{"compound": "PtSi2", "space_group": "Pnnm", "method": "r2SCAN", "density of states at the Fermi level [per eV per atom]": 0.33}
{"compound": "Mg5Ag6Au", "space_group": "Immm", "method": "r2SCAN", "density of states at the Fermi level [per eV per atom]": 0.28}
{"compound": "Mg2Ir3PdSi4", "space_group": "P-4m2", "method": "r2SCAN", "density of states at the Fermi level [per eV per atom]": 0.34}
{"compound": "BaMgIn2", "space_group": "R-3m", "method": "r2SCAN", "density of states at the Fermi level [per eV per atom]": 0.51}
{"compound": "Ti4GaC2Sb", "space_group": "P-6m2", "method": "r2SCAN", "density of states at the Fermi level [per eV per atom]": 0.37}
{"compound": "Ta4V3Rh", "space_group": "P4/mmm", "method": "r2SCAN", "density of states at the Fermi level [per eV per atom]": 0.91}
{"compound": "Cr2Pd4Cu3", "space_group": "C2/m", "method": "r2SCAN", "density of states at the Fermi level [per eV per atom]": 0.45}
{"compound": "Y3Ru2Ge4", "space_group": "C2/m", "method": "r2SCAN", "density of states at the Fermi level [per eV per atom]": 0.46}